Computed values

| Crystal | Space group | Case | Functional | Highest power factor over relaxation time (300 K) [×10¹⁰ W/(m K² s)] | Highest power factor over relaxation time (600 K) [×10¹⁰ W/(m K² s)] | Highest power factor over relaxation time (900 K) [×10¹⁰ W/(m K² s)] |
|---|---|---|---|---|---|---|
| V2TiBaO8 | C2/m, #12 | valence-band holes | r²SCAN + spin-orbit coupling | 9.4 | 16 | 20 |